First-principles data

Within r²SCAN, melt-quenched amorphous Si$_{0.82}$Y$_{0.13}$Sc$_{0.05}$O$_{0.995}$N$_{0.61}$ (remark: a learned potential made the glass) is found to have a formation energy per atom of -2.261 eV/atom.
Within r2SCAN+D3, melt-quenched amorphous Ge$_{26}$Sb$_6$Se$_{68}$ (remark: a learned potential made the glass) is found to have a formation energy per atom of -0.173 eV/atom.
Within r2SCAN+D3, melt-quenched amorphous Ge$_{17}$Se$_{39.8}$S$_{43.2}$ (remark: a learned potential made the glass) is found to have a formation energy per atom of -0.082 eV/atom.
Within r²SCAN, melt-quenched amorphous 94SiO$_2$·6SrO (remark: a learned potential made the glass) is found to have a formation energy per atom of -2.939 eV/atom.
melt-quenched amorphous Ge$_7$As$_{21}$Se$_{72}$ was studied in r2SCAN+D3 (remark: a learned potential made the glass), where its formation energy per atom equals -0.036 eV/atom.
melt-quenched amorphous Si$_{0.79}$Y$_{0.15}$Al$_{0.06}$O$_{1.153}$N$_{0.494}$ was studied in r²SCAN (remark: a learned potential made the glass), where its formation energy per atom equals -2.420 eV/atom.
melt-quenched amorphous Si$_{10}$As$_{48}$Te$_{42}$ was studied in r2SCAN+D3 (remark: a learned potential made the glass), where its formation energy per atom equals 0.088 eV/atom.
amorphous Ge23Ga14S63 was studied in r2SCAN+D3 (remark: a learned potential made the glass), where its formation energy per atom equals -0.410 eV/atom.